Simulation summary

monoclinic hafnium oxide by GLLB-SC → computed difference between the direct and fundamental band gaps (GLLB-SC) 0.06 eV